DFT results

We ran r²SCAN+U on SrBi$_{4}$Cu$_{3}$O$_{12}$ in Im$\bar{3}$ and found that its volume of the unit cell (40 atoms) is 533.6 Å³.
When In$_{2}$B$_{2}$AsP$_{3}$ in Pm is calculated with DFT (LDA), the cell volume is 141.5 Å³, the number of atoms in the cell is 8 and the volume per atom is 17.69 Å³.
We ran DFT-PBE on Ge$_{3}$Hf$_{3}$N$_{8}$ in C2 and found that its unit cell volume (Z = 2) is 356.5 Å³ and its volume per atom is 12.73 Å³.
We ran DFT-PBEsol on Ba₂RuSnO₆ in P4/mmm, #123 and found that its unit cell volume is 132.5 Å³, its number of formula units Z is 1 and its volume per atom is 13.25 Å³.
When Cr$_{12}$Sn$_{3}$Si in Fm$\bar{3}$ is calculated with r²SCAN+rVV10, the cell volume V (64 atoms) is 821.6 Å³ and the volume per atom is 12.84 Å³.
We ran DFT-r2SCAN on TlSb$_{2}$ in P6/mmm and found that its volume of the conventional unit cell is 87.13 Å³, its number of atoms in the cell is 3 and its volume per atom is 29.04 Å³.
When HgZnSe$_{2}$ in P3m1 is calculated with DFT-PBEsol, the volume of the conventional unit cell is 102.4 Å³ and the number of formula units Z is 1.
We ran MS0 on Ba$_{2}$Zn$_{2}$BiSbF$_{2}$ in P4mm and found that its unit cell volume is 196.8 Å³ and its number of atoms in the cell is 8.